Simulation summary

Y6Pd16Al7 [Fm-3m] by r2SCAN meta-GGA -> compression modulus 122 GPa